According to r2SCAN, AlB3 [R-3m] has a formation energy of 0.0 eV per atom.
According to r2SCAN, Sc2In3 [P4/m] has a formation energy of -0.5 eV per atom.
At the PET-OMat-S (machine-learned potential) level, TiMoAl2 [I4/mmm] shows a formation energy of -0.3 eV per atom.
At the PET-OMAD-S (machine-learned potential) level, W7Ti [Pm-3] shows a formation energy of 0.1 eV per atom.
According to r2SCAN, B3AsSe3S3 [Pa-3] has a formation energy of -0.4 eV per atom.
According to TPSS, wurtzite ZnSe (remark: doubtful: it includes the strain energy of another functional's geometry) has a formation energy of -0.7 eV per atom. In the lab, ZnSe (F-43m) shows a formation enthalpy of -163 kJ/mol, or -0.8447 eV/atom (298 K).
At the r2SCAN level, BaMgCu2P2 [P-3m1] shows a formation energy of -0.7 eV per atom.
According to PBEsol, SiGe2C5 [I-42m] has a formation energy of 0.4 eV per atom.
According to r2SCAN, Mn8CoGa [Pc] has a formation energy of -0.1 eV per atom.
According to PBEsol, Ru2P [Fm-3m] has a formation energy of -0.3 eV per atom.
According to vdW-DF-cx, TaSiC2 [P-4m2] has a formation energy of 0.0 eV per atom.
At the r2SCANh level, Sr4Lu6O13 [P21/m] shows a formation energy of -3.6 eV per atom.
According to PBEsol, Tl3TaSe4 [I-43m] has a formation energy of -0.5 eV per atom.
According to r2SCAN+rVV10, NaAuIn2 [Cmcm] has a formation energy of -0.4 eV per atom.
According to r2SCAN, Y6PtSb2 [P-62m] has a formation energy of -1.0 eV per atom.
According to r2SCAN, RbReO3 [Pm-3m] has a formation energy of -1.8 eV per atom.
According to PBE, WSiC2 [P3m1] (remark: doubtful: it includes the strain energy of another functional's geometry) has a formation energy of 0.2 eV per atom.
According to r2SCAN, monoclinic Bi4Ti3O12 has a formation energy of -2.3 eV per atom.
According to r2SCAN+rVV10, TiO(OH)2 [Imm2] has a formation energy of -2.1 eV per atom.
At the HSEsol level, NaCl-type RbI shows a formation energy of -1.6 eV per atom. Experimentally, RbI (Fm-3m) has a formation enthalpy of -332 kJ/mol (298 K).
At the r2SCAN level, tetragonal BaSnF4 shows a formation energy of -3.3 eV per atom.
According to r2SCAN+rVV10, BeP2O6 [C2/m] has a formation energy of -2.5 eV per atom.
According to r2SCAN, Li6Al2Sn [P-3m1] has a formation energy of -0.3 eV per atom.
At the r2SCAN level, Na4CdO3 [P-1] shows a formation energy of -1.3 eV per atom.
According to r2SCAN, CaRu2Ge2 [P4/nmm] has a formation energy of -0.5 eV per atom.
At the r2SCANh level, Li3AsSe4 [I-42m] shows a formation energy of -0.9 eV per atom.
At the PBEsol level, Cu2ScGaO4 [P-3m1] shows a formation energy of -1.9 eV per atom.
According to r2SCAN+U, Sr2Hg2FeO5 [R-3m] has a formation energy of -1.8 eV per atom.
According to r2SCAN+rVV10, ZnPt(CN)6 [Fm-3m] has a formation energy of 0.3 eV per atom.
At the r2SCAN level, CuMnF5 [C2/c] shows a formation energy of -2.4 eV per atom.
At the r2SCAN+U level, MnV2O4 [I41/a] shows a formation energy of -2.4 eV per atom.
According to optB88-vdW, TiWIrAl [F-43m] has a formation energy of -0.4 eV per atom.